Calculated properties

Calculations on Ga₃In₅Te₂₀ in I4̄ with r2SCAN+rVV10 yield a net moment per formula unit of 0.00 μB.

With r²SCAN, we obtain for HfN₃Zr₅ in C2/m a net moment per formula unit of 0.00 μB.

With TASK, we obtain for DyMn₂O₆ in P3̄1m a net moment per formula unit of 0.00 μB.

Calculations on Pt7VO16 in C2/m with r2SCAN+U yield a net moment per formula unit of 0.00 μB.

Calculations on BF₄OSb in P2₁ with r2SCAN+rVV10 yield a net moment per formula unit of 0.00 μB.

With r²SCAN, we obtain for MnP₂Rh in Pmc2₁ a net moment per formula unit of 0.00 μB.

With r²SCAN, we obtain for Ra₂Se₄Zr in I4/mmm a net moment per formula unit of 0.00 μB.

With LDA, we obtain for Ir₂O₆Y in P3̄1m (remark: not the ground state) a net moment per formula unit of 0.02 μB.

Calculations on Bi3O2S3 in C2/m with r²SCAN yield a net moment per formula unit of 0.00 μB.

Calculations on AlIS in Pca2₁ with r²SCAN yield a net moment per formula unit of 0.00 μB.

With optB86b-vdW, we obtain for BrLuS in Pmmn a net moment per formula unit of 0.00 μB.

Calculations on AsOsPa₂ in R3̄m with GGA-PBEsol yield a net moment per formula unit of 0.00 μB.

With LDA+U, we obtain for Al₃GaGd in I4mm (remark: other calculations of this phase find no net moment) a net moment per formula unit of 7.15 μB.

With r²SCAN, we obtain for RbAu(IO3)4 in C2 a net moment per formula unit of 0.00 μB.

With r²SCAN, we obtain for disodium acetylide in I4/mmm a net moment per formula unit of 0.00 μB.

Calculations on CrHfMn₂O₆ in Pmm2 with PBE+U yield a net moment per formula unit of 0.00 μB.

With r2SCAN+rVV10, we obtain for InPt₂ScTe₅ in R3̄m a net moment per formula unit of 0.00 μB.

Calculations on As₃Be₃Sc in P6₃/mmc with r2SCAN+rVV10 yield a net moment per formula unit of 0.00 μB.

With PBEsol+SOC, we obtain for Cs2KVCl6 in Fm-3m (remark: another spin order may be lower) a net moment per formula unit of 2.0 μB.

Calculations on B₂KO₆Sb in P3̄ with r²SCAN yield a net moment per formula unit of 0.00 μB.

With PBEsol+SOC, we obtain for Br₆MoRb in R3̄m a net moment per formula unit of 0.99 μB.

With GGA-PBE, we obtain for BCr₃V₃ in Fd3̄m a net moment per formula unit of 0.00 μB.

Calculations on Co₂ErFe₃ in P6/mmm with r²SCAN (remark: 4f moments left out) yield a net moment per formula unit of 10.84 μB.

With r²SCAN, we obtain for O₈RbV₄ in I4/m a net moment per formula unit of 5.00 μB.